First-principles data

When a Na-site vacancy in NaVO2F2 in P21 (growth conditions most conducive to defect formation) is calculated with r2SCAN with HSE06 band edges, the formation energy with Fermi level in mid gap is 1.53 eV.
We ran r2SCAN with HSE06 band edges on O vacancy in LuBiO3 in C2/c (site 8f at 0.15 0.04 0.83, in the growth that favours it most) (remark: further charges may be stable) and found that its formation energy with Fermi level in mid gap is 0.70 eV.
When Mg replacing Ga in BiGaIr2S6 in P21/m (growth conditions most conducive to defect formation) is calculated with r2SCAN with HSE06 band edges, the formation energy with Fermi level in mid gap is 0.63 eV.
We ran r2SCAN with HSE06 band edges on the H interstitial in NaLaGa4S8 in Fddd (growth conditions most conducive to defect formation) and found that its formation energy with Fermi level in mid gap is 1.30 eV.
We ran r2SCAN+rVV10 with HSE06 band edges on Mg replacing Al in AgCdAlTe3 in Cm (growth conditions most conducive to defect formation) (remark: further charges may be stable) and found that its formation energy with Fermi level in mid gap is -0.08 eV.
When Sn replacing Bi in rhombohedral bismuth(III) telluride (growth conditions most conducive to defect formation) is calculated with r2SCAN+rVV10 with HSE06 band edges (remark: further charges may be stable), the formation energy with Fermi level in mid gap is 0.04 eV.
When Al on Zr's site in ZrS2 in P63mc (in the growth that favours it most) is calculated with r2SCAN+rVV10 with HSE06 band edges (remark: further charges may be stable), the formation energy with Fermi level in mid gap is 1.08 eV.
We ran r2SCAN with HSE06 band edges on O vacancy in Ag2ZnO4 in I41/a (in equilibrium with the phases into which the crystal would decompose) (remark: further charges may be stable; The perfect crystal gains by a distortion that a defect or a carrier set off in another calculation, so it is probably unstable at 0 K, and these numbers are for the undistorted form) and found that its formation energy with Fermi level in mid gap is 0.74 eV.
We ran r2SCAN with HSE06 band edges on Mg on Cu's site in YCuOSe in P4/nmm (in the growth that favours it most) (remark: further charges may be stable) and found that its formation energy with Fermi level in mid gap is 1.47 eV.
When Cl replacing O in Mg2ZnO3 in P-3m1 (Wyckoff 2d, x = 1/3, y = 2/3, z = 0.83, chemical potentials most favourable to this defect) is calculated with r2SCAN with HSE06 band edges, the formation energy with Fermi level in mid gap is 2.13 eV.
We ran r2SCAN with HSE06 band edges on an O-site vacancy in δ-tungstic oxide (Wyckoff position 2i (0.22, 0.03, 1.01), at the chemical potential limit that most favours the defect) (remark: further charges may be stable) and found that its formation energy with Fermi level in mid gap is -1.13 eV.
When a Sb-site vacancy in ordered Ga0.8Al0.2Sb in R3m (3a site (0, 0, 0.25), most favorable growth conditions for the defect) is calculated with r2SCAN+rVV10 with HSE06 band edges (remark: further charges may be stable), the formation energy with Fermi level in mid gap is 2.32 eV.
When Ge on In's site in CdIn2GeAs4 in I-42m (in the growth that favours it most) is calculated with r2SCAN+rVV10 with HSE06 band edges, the formation energy with Fermi level in mid gap is 0.08 eV.
When a Mg-site vacancy in wurtz-stannite Cu2MgSiSe4 (growth conditions most conducive to defect formation) is calculated with r2SCAN with HSE06 band edges (remark: further charges may be stable), the formation energy with Fermi level in mid gap is 0.43 eV.
When a Bi-on-In antisite in Bi3In5S12 in C2/m (2c site at fractional coordinates (0, 0, 0.5), growth optimized for forming this defect) is calculated with r2SCAN with HSE06 band edges (remark: further charges may be stable), the formation energy with Fermi level in mid gap is 0.25 eV.
We ran r2SCAN with HSE06 band edges on N replacing O in BWO (Bi2WO6) in Pca21 (4a site (0.23, 0.27, 0.85), most favorable growth conditions for the defect) (remark: further charges may be stable) and found that its formation energy with Fermi level in mid gap is 2.64 eV.